Calculated properties

GaN (0001) with a PdPb$_2$ overlayer by r2SCAN with HSE06 band edges (remark: this method failed its lab check) -> electron barrier 0.90 eV, hole barrier 2.26 eV
Gd1 Hf1 Li1 O4 in P4/nmm by DFT-r2SCAN -> formation energy -3.39 eV/atom